Computed values

Hf2K2O5 (No. 52); r2SCAN meta-GGA; heat capacity at 50 K and constant volume: 42.3 J/(mol K); heat capacity at 100 K and constant volume: 92.7 J/(mol K); heat capacity at 200 K and constant volume: 154.8 J/(mol K); heat capacity at 298 K and constant volume: 183.6 J/(mol K); heat capacity at 600 K and constant volume: 212.4 J/(mol K); heat capacity at 1000 K and constant volume: 219.6 J/(mol K)
Sc3TiIr4 (P4/mmm); r2SCAN meta-GGA; E_hull: 20 meV/atom; cohesive energy Ec: 6.72 eV/atom; DOS at the Fermi level: 0.41 per eV per atom; unrenormalized Sommerfeld coefficient γ0: 7.68 mJ/(mol K²); ρ: 12.18 g/cm3; formation energy per atom including spin-orbit coupling: -1.046 eV/atom
Bi4Zn3Ba2 (No. 64); r²SCAN+rVV10; E_hull: 53 meV/atom; cohesive energy Ec: 2.69 eV/atom; DOS at the Fermi level: 0.30 per eV per atom; unrenormalized Sommerfeld coefficient γ0: 6.39 mJ/(mol K²); ρ: 8.39 g/cm3; formation energy per atom including spin-orbit coupling: -0.504 eV/atom
WVTi (No. 129); r2SCAN meta-GGA; E_hull: 77 meV/atom; cohesive energy Ec: 5.75 eV/atom; DOS at the Fermi level: 1.13 per eV per atom; unrenormalized Sommerfeld coefficient γ0: 8.01 mJ/(mol K²); ρ: 10.18 g/cm3; formation energy per atom including spin-orbit coupling: 0.029 eV/atom
amorphous Ge–Te–Se (20 at.% Ge, 74 at.% Te and 6 at.% Se); r²SCAN+rVV10 (remark: a learned potential made the glass); vibrational entropy at 300 K: 5.81 k_B per atom; zero point energy EZP: 19.7 meV/atom
CrAlS3 (No. 62); r2SCAN meta-GGA; heat capacity at 50 K and constant volume: 15.0 J/(mol K); heat capacity at 100 K and constant volume: 47.5 J/(mol K); heat capacity at 200 K and constant volume: 89.5 J/(mol K); heat capacity at 298 K and constant volume: 106.0 J/(mol K); heat capacity at 600 K and constant volume: 119.5 J/(mol K); heat capacity at 1000 K and constant volume: 123.0 J/(mol K)
AlNb2Ti (No. 131); PBEsol+DMFT; coefficient of the T-linear term in the electronic heat capacity: 14.496 mJ/(mol K²)
Ga6Ca5O14 (No. 36); r2SCAN meta-GGA; heat capacity at 50 K and constant volume: 75 J/(mol K); heat capacity at 100 K and constant volume: 210 J/(mol K); heat capacity at 200 K and constant volume: 388 J/(mol K); heat capacity at 298 K and constant volume: 480 J/(mol K); heat capacity at 600 K and constant volume: 578 J/(mol K); heat capacity at 1000 K and constant volume: 608 J/(mol K)
Ta2Nb2CN (P3m1); PBEsol+DMFT; coefficient of the T-linear term in the electronic heat capacity: 6.552 mJ/(mol K²)
Mn3CoFe2 (No. 10); PBEsol+DMFT; coefficient of the T-linear term in the electronic heat capacity: 39.396 mJ/(mol K²)
In3Pt12Cr (No. 123); r2SCAN meta-GGA; E_hull: 1 meV/atom; cohesive energy Ec: 5.33 eV/atom; DOS at the Fermi level: 0.80 per eV per atom; unrenormalized Sommerfeld coefficient γ0: 30.2 mJ/(mol K²); ρ: 17.94 g/cm3; formation energy per atom including spin-orbit coupling: -0.378 eV/atom
IrMg4Y9 (No. 194); r2SCAN meta-GGA; E_hull: 0.0 meV/atom; cohesive energy Ec: 3.90 eV/atom; DOS at the Fermi level: 0.75 per eV per atom; unrenormalized Sommerfeld coefficient γ0: 24.8 mJ/(mol K²); ρ: 4.50 g/cm3; formation energy per atom including spin-orbit coupling: -0.253 eV/atom